According to r²SCAN, Pt2SrBa3O9 (P-3m1, trigonal) has a g(E_F) of 0.53 per eV per atom.

At the r²SCAN level, KLaTi2O6 (C2/m) (-1% uniaxial strain along [010]) shows a softest optical mode frequency at q = 0 (negative if unstable) of 41.17 cm⁻¹, a mean electronic dielectric constant ε_∞ of 3.498 and a long-wavelength refractive index n_∞ averaged over polarisation directions of 1.870.

According to r²SCAN, Al2Y4O9 (2 0 -1) (P21/c, monoclinic) (outermost layer half a plane of AlO2, subsurface half a plane of Y4O5, half a plane of AlO2 and AlO2) has a surface energy per unit area of 1.4 J/m^2.

According to PBEsol, BiAuTe2 (R-3m, rhombohedral) has a softest optical mode frequency at q = 0 (negative if unstable) of 64.19 cm⁻¹.

At the r2SCAN+rVV10 level, CdYCsSe3 (Cmcm, orthorhombic) (at 600 kelvin) shows a phonon thermal conductivity along the a axis of 1.0 W/m-K, a κ_L,b of 0.35 W/m-K and a c-axis lattice thermal conductivity of 0.73 W/m-K.

According to r²SCAN, MnCo4Se8 (F-43m, cubic) has a phonon free energy F_ph(50 K) of 33 meV/atom, a phonon free energy F_ph(100 K) of 30 meV/atom, a phonon free energy F_ph(200 K) of 12 meV/atom, a phonon free energy F_ph(298 K) of -16 meV/atom, a phonon free energy F_ph(600 K) of -144 meV/atom and a phonon free energy F_ph(1000 K) of -374 meV/atom.

At the r²SCAN level, SrGa2S4 (Fddd) shows a bandgap pressure coefficient α_P of -9.4 meV/GPa, a calculated band gap volume deformation potential of 0.39 eV, a calculated hydrostatic deformation potential of the lowest direct gap (dE/d ln V) of 0.50 eV and a modulus of hydrostatic compression of 41.7 GPa.

According to r2SCAN+rVV10, TcHgRb2Cl6 (C2/m, monoclinic) has an absolute value of the spin moment μ_S at the Tc site (SOC included) of 2.05 μ_B.